Computed values

We ran r²SCAN on ScTa4C5 in I4/m and found that its shear modulus is 227 GPa and its Young's modulus is 547 GPa.